First-principles data

compound  symmetry  theory  unit cell volume [Å³]  number of formula units Z
BiLa₂O₂  I4/mmm  r2SCAN+rVV10  233.1  2